HSE03+SOC gives LaTaPO [P4/nmm] a cell volume V of 149.2 Å³ and a number of formula units Z of 2.